Simulation summary

CaSc2S4 (calcium scandium sulfide) (space group Pnma, no. 62), (100) face, top layer Ca, then S; r2SCAN; surface energy: 0.61 J m-2